Simulation summary

| formula | space group | method | result |
|---|---|---|---|
| Ag6Au3In2 | C2/m | DFT-r2SCAN | cell volume V (22 atoms) 397.3 Å³; volume per atom 18.06 Å³ |
| BeZn3Se3S | R3m | DFT-HSE06 | volume of the unit cell (hexagonal axes) 496.9 Å³; number of atoms in the cell 24; volume per atom 20.70 Å³ |
| LaFeTeO6 | P-31c | DFT-r2SCAN | volume of the conventional unit cell (Z = 2) 244.6 Å³; volume per atom 13.59 Å³ |
| MgInF5 | C2/c | r2SCAN+rVV10 | volume of the unit cell (Z = 4) 385.0 Å³ |